First-principles data

Within r2SCAN + SOC, electrons in Na₂SnTeO₆ in P2₁/c is found to have a highest power factor normalised by the relaxation time at 300 K of 2.9 ×10¹⁰ W/(m K² s), a highest power factor normalised by the relaxation time at 600 K of 8.1 ×10¹⁰ W/(m K² s) and a highest power factor normalised by the relaxation time at 900 K of 15 ×10¹⁰ W/(m K² s).
Within r2SCAN, CsTlPb(CO₃)AtF in R3m is found to have a volume of 26.1 A^3/atom.
Sc₅Bi₄Te in I4/m was studied in r2SCAN, where its plasma frequency ω_p equals 3.0 eV, its root-mean-square Fermi velocity equals 0.56 ×10⁶ m/s, its D(E_F) including both spins equals 0.29 per eV per atom, its electron-phonon coupling strength equals 0.16, its electron–phonon transport coupling constant λ_tr equals 0.20 and its phonon energy at 50% of the integrated transport EPC strength λ_tr equals 21 meV.
CaPbSe₂ in P4/mmm was studied in r2SCAN+rVV10, where its energy above hull (E_hull) equals 16 meV/atom, its cohesive energy of the solid equals 4.17 eV per atom, its D_calc equals 6.09 g/cc and its formation enthalpy with spin-orbit coupling equals -1.432 eV per atom.
Within r2SCAN+rVV10, a trigonal TiSe₂(0001)/cubic Ta(110) junction, fit 2 is found to have an ideal work of separation of 2.15 J m⁻², a shortest interatomic distance across the interface of 2.57 Å and a contact potential across the interface of 0.506 eV.
orthorhombic NaTaO₃ in Pnma was studied in r2SCAN, where its u_rms(O) along a at 298 K equals 0.086 Å, its RMS atomic displacement (O, b axis, 298 K) equals 0.085 Å and its u_rms of O along c at 298 K equals 0.083 Å.
Within r2SCAN+rVV10, RaPb₂(CO₃)₂F₂ in R3̄m is found to have a formation energy per atom of -2.17 eV per atom.
Within HSE06, Ag₆SiO₄(SeO₄) in I4₁/amd is found to have a calculated E_g (direct) of 0.81 eV, a calculated electronic band gap E_g with SOC included of 0.81 eV and a calculated lowest direct bandgap including spin-orbit interaction of 0.81 eV.
CaNb₂F₁₂ in C2 was studied in r2SCAN and r2SCAN+rVV10 (remark: signs depend on the cell's orientation), where its r61^ion equals -0.51 pm/V, its r22^ion equals 0.28 pm/V, its r12^ion equals -0.22 pm/V, its r41^ion equals 0.16 pm/V, its r52^ion equals -0.15 pm/V and its r32^ion equals -0.08 pm/V.
Within r2SCAN+rVV10, AgTi₂Te₄ in P1̄ is found to have a volume of 25.9 A^3/atom.
Sb₂O₃ in P2₁/c (-3.6% biaxial strain in the (010) plane) was studied in r2SCAN+D3(BJ) (remark: doubtful: it relaxed to a cell whose proportions differ from the given one's by over 8%), where its wavenumber of the lowest-lying optical phonon at the Brillouin zone centre (negative if imaginary) equals 14.67 cm⁻¹.
Hf₂Co₅AlB₂ in P4/mbm was studied in r2SCAN, where its ρ × λ (worst axis) equals 47.2 ×10⁻¹⁶ Ω m² and its current spin polarization equals 61 %.
Within r2SCAN, Cu3ZrSe4 in Amm2 is found to have a formation energy per atom of -0.64 eV per atom.
Within r2SCAN, Y₂Ni₂Se in R3̄m is found to have a ⟨V_Bader⟩(Y) of 15.7 Å3, a ⟨V_Bader⟩(Ni) of 18.9 Å3 and a ⟨V_Bader⟩(Se) of 32.1 Å3.
KCd₂MoF₈ in P2/m was studied in r2SCAN+U, where its volume equals 15.5 A^3/atom.
BaRhSi₃ in I4mm was studied in PBEsol, where its single-crystal elastic constant C33 equals 167.6 GPa, its single-crystal elastic constant C44 equals 62.31 GPa, its Drude plasma energy ħω_p averaged over directions equals 4.169 eV, its ω_p (basal plane) equals 4.050 eV, its ω_p ∥ c equals 4.397 eV and its ρ_0λ averaged over transport directions equals 18.08 10⁻¹⁶ Ω m².